DFT results

We ran AM05 on Cu3In2Sb in P4/mmm and found that its unit cell volume is 104.0 Å³ and its number of atoms in the cell is 6.
When GaP is calculated with optB88-vdW, the unit cell volume (Z = 4) is 168.4 Å³.
We ran r²SCAN on V4Sn2CN in P-3m1 and found that its unit cell volume is 109.1 Å³, its number of atoms in the cell is 8 and its volume per atom is 13.64 Å³.
We ran Stillinger-Weber (force field) on Zn4SSeTe2 in Pm and found that its unit cell volume (8 atoms) is 199.5 Å³.
When TiGeN2O in Cc is calculated with MACE-MPA-0 (machine-learned potential), the unit cell volume is 317.4 Å³ and the number of atoms in the cell is 20.
When Li24NiNb7O28 in P1 is calculated with r²SCAN, the unit cell volume (Z = 1) is 586.2 Å³.
When PbBi2MgTi2O9 in P3c1 is calculated with HSE, the unit cell volume is 377.7 Å³, the number of atoms in the cell is 30 and the volume per atom is 12.59 Å³.
When Co10NiCu in P3m1 is calculated with PET-OMat-S (machine-learned potential), the unit cell volume is 130.6 Å³ and the number of atoms in the cell is 12.
We ran r²SCAN on ZrAl in P4/mmm and found that its unit cell volume is 38.43 Å³ and its number of formula units Z is 1.
We ran DFT-LDA on MnCo2Ge in Fm-3m and found that its unit cell volume (Z = 4) is 175.1 Å³.
We ran r2SCAN+rVV10 on InAl2N3 in P6_3mc and found that its unit cell volume (12 atoms) is 143.9 Å³.
We ran r2SCAN+SOC on CdGa4Bi4Se in R3m and found that its unit cell volume (hexagonal axes, Z = 3) is 951.4 Å³.
We ran SevenNet-0 (machine-learned potential) on BaFeO3 in P63/mmc and found that its unit cell volume (Z = 2) is 144.4 Å³.
When NdSbTe in P4/nmm is calculated with r2SCAN+rVV10, the unit cell volume is 178.2 Å³ and the number of atoms in the cell is 6.
We ran GGA-PBEsol on CePt2Zn3 in P6/mmm and found that its unit cell volume is 102.7 Å³ and its number of formula units Z is 1.
When Cd2AsBr in P3m1 is calculated with GGA-PBEsol, the unit cell volume is 122.1 Å³, the number of formula units Z is 1 and the volume per atom is 30.54 Å³.
When β-BeO is calculated with GGA-PBEsol, the unit cell volume is 56.81 Å³, the number of atoms in the cell is 8 and the volume per atom is 7.101 Å³.
We ran r²SCAN on Cs4NiO4 in C2/m and found that its unit cell volume (Z = 2) is 422.5 Å³ and its volume per atom is 23.47 Å³.
When Ba4Bi2Se in I-42d is calculated with r²SCAN, the unit cell volume is 1151 Å³ and the number of atoms in the cell is 28.
When BaNi2In3 in Cmcm is calculated with r²SCAN, the unit cell volume (24 atoms) is 528.0 Å³.
When W2Tc5Ge2 in P3m1 is calculated with GGA-PBEsol, the unit cell volume (Z = 1) is 128.6 Å³.
When Mn2Pd2GaGe in P-3m1 is calculated with r²SCAN, the unit cell volume is 181.7 Å³, the number of atoms in the cell is 12 and the volume per atom is 15.14 Å³.
When Al2O3 in R3m is calculated with r²SCAN, the unit cell volume (hexagonal axes) is 135.4 Å³, the number of atoms in the cell is 15 and the volume per atom is 9.030 Å³.
We ran r2SCAN+U on LiTi4VO8 in C2/m and found that its unit cell volume (56 atoms) is 614.9 Å³.
When TiTaCN in R3m is calculated with SevenNet-l3i5 (machine-learned potential), the unit cell volume (hexagonal axes) is 126.5 Å³ and the number of atoms in the cell is 12.
We ran BLYP on AuSbSe2 in P3m1 and found that its unit cell volume is 133.3 Å³, its number of formula units Z is 1 and its volume per atom is 33.32 Å³.
When Co3Ga2B2 in Cmmm is calculated with r²SCAN, the unit cell volume is 137.2 Å³, the number of formula units Z is 2 and the volume per atom is 9.800 Å³.
When CdMg3S2Se2 in Cmm2 is calculated with GGA-PBEsol, the unit cell volume is 396.5 Å³ and the number of formula units Z is 2.
When FePt2Ni in P4/mmm is calculated with r2SCAN-L, the unit cell volume is 54.90 Å³ and the number of formula units Z is 1.
We ran rev-vdW-DF2 on HgGaCl4 in C2/m and found that its unit cell volume is 718.1 Å³ and its number of atoms in the cell is 24.
We ran GGA-PBEsol on In3GaP2As2 in Amm2 and found that its unit cell volume is 405.7 Å³ and its number of atoms in the cell is 16.
When B2 ScSb is calculated with LAK, the unit cell volume (Z = 1) is 48.89 Å³ and the volume per atom is 24.44 Å³.